Simulation summary

- Ba1 O9 V4 (No. 85): r2SCAN+U net magnetic moment 0.00 μB/formula unit
- AgZn2InS4 (I-4): HSE06 hybrid DFT net magnetic moment 0.00 μB/formula unit